Calculated properties

Task: estimate the r²SCAN+rVV10 result for Cs8Au4Br3Cl (R-3m).
Answer: enthalpy of formation -1.15 eV per atom

Task: estimate the r2SCAN result for CsP3O8 (No. 147).
Answer: enthalpy of formation -2.25 eV per atom

Q: What does r2SCAN give for TaCrBa2S6 (No. 166)?
A: The enthalpy of formation is -1.67 eV per atom.

Q: What does r2SCAN give for Cu2DySi2 (No. 139)?
A: The enthalpy of formation is -0.64 eV per atom.

Task: estimate the r2SCAN result for ZrScAs2 (No. 141).
Answer: enthalpy of formation -1.46 eV per atom

Q: What does HSE06 give for PdAgCuO4 (Imma) (remark: doubtful: it includes the strain energy of another functional's geometry)?
A: The enthalpy of formation is -0.25 eV per atom.

Q: What does r2SCAN give for NbV4C4 (No. 87)?
A: The enthalpy of formation is -0.64 eV per atom.

Task: estimate the r2SCAN result for hafnium pyrophosphate (No. 58).
Answer: enthalpy of formation -2.87 eV per atom

Q: What does LDA give for SnSc3N2 (No. 194)?
A: The enthalpy of formation is -2.04 eV per atom.

Task: estimate the optB88-vdW result for Sc4IrCuAuIn (P2/m) (remark: doubtful: it includes the strain energy of another functional's geometry).
Answer: enthalpy of formation -0.71 eV per atom

Q: What does PET-OMAD-S (machine-learned potential) give for AuNaI6 (No. 2)?
A: The enthalpy of formation is -0.52 eV per atom.

Task: estimate the r²SCAN+rVV10 result for CoCuNb (No. 194).
Answer: enthalpy of formation 0.04 eV per atom